Calculations on VWCN (space group P3m1) with revTPSS (remark: doubtful: it includes the strain energy of another functional's geometry) yield a formation energy of -0.43 eV per atom.

Calculations on the (10$\bar{1}$0) surface of Sm$_3$NaSiS$_7$ (space group P6$_3$) (outermost layer a half layer of Na, subsurface S) with r2SCAN meta-GGA yield an outer atoms move out from slab middle (Na) of 0.23 Å.

Calculations on the (001) surface of In$_4$Sr$_4$Ba$_5$ (space group I4/m) (outermost layer In4Sr4Ba5, subsurface In4Sr4Ba5) with r2SCAN meta-GGA yield a surface energy of 0.44 J/m².

Calculations on CaYCuS3 (space group Cmcm) with r2SCAN meta-GGA yield a strongest infrared line of 217 cm-1, a strongest infrared line's intensity of 885 km/mol, a total infrared intensity of 2540 km/mol and a highest polar longitudinal frequency of 334 cm-1.

With r2SCAN meta-GGA, we obtain for Ti6Fe7Zn5 (space group R-3m) a formation energy of -0.23 eV per atom.

Calculations on Li on Zn's site in ZnAl2S4 (space group Fd-3m) with r²SCAN with HSE06 band edges yield a transition level above valence band (+1/-1) of 0.47 eV and a transition level below conduction band (+1/-1) of 2.96 eV.

With r²SCAN with spin–orbit coupling, we obtain for holes in ZnZr(SO4)3 (space group R3c) (remark: The holes are so heavy that they may hop rather than move in bands, which the calculation assumes) a Seebeck coefficient at 300 K (doping 1e+18 per cm³) of 745 μV/K, a Seebeck coefficient at 300 K (doping 1e+19 per cm³) of 547 μV/K, a Seebeck coefficient at 300 K (doping 1e+20 per cm³) of 348 μV/K and a Seebeck coefficient at 300 K (doping 1e+21 per cm³) of 148 μV/K.

With r2SCAN meta-GGA, we obtain for tetragonal lanthanum oxyfluoride (at 300 K) a lattice thermal conductivity (a) of 8.4 W/(m K), a lattice thermal conductivity (b) of 8.4 W/(m K) and a lattice thermal conductivity (c) of 4.8 W/(m K).

With r²SCAN with spin–orbit coupling, we obtain for n-type conduction in AgCsCl$_2$ (space group Cmcm) a highest power factor over relaxation time (300 K) of 2.6 ×10¹⁰ W/(m K² s), a highest power factor over relaxation time (600 K) of 7.1 ×10¹⁰ W/(m K² s) and a highest power factor over relaxation time (900 K) of 12 ×10¹⁰ W/(m K² s).

With a hydrogen-like model (on r²SCAN+rVV10's band mass), we obtain for a nitrogen dopant on a sulfur site (NS) in InCdPS (space group R3m) (remark: a hydrogen-like estimate) a defect's acceptor level, above the valence-band top of 0.06 eV and a defect's deepest level, from the nearer band edge of 0.06 eV.

With r²SCAN+rVV10 with HSE06 band edges, we obtain for an indium-on-magnesium antisite defect (InMg) in InMg$_2$LiSe$_4$ (space group Pmn2$_1$) (in the growth that favours it most) a formation energy with Fermi level at valence band top (charge +1) of -1.73 eV and a formation energy with Fermi level at valence band top (charge -1) of 3.82 eV.

With r2SCAN meta-GGA, we obtain for AuAgMg$_2$Ba (space group I4mm) an elastic constant (C11) of 59.9 GPa, an elastic constant (C12) of 34.6 GPa, an elastic constant (C13) of 35.3 GPa, an elastic constant (C33) of 62.0 GPa, an elastic constant (C44) of 20.8 GPa and an elastic constant (C66) of 18.6 GPa.